Calculated properties

formula, functional, computed E_gap [eV]
3R-MoS2, LDA, 0.7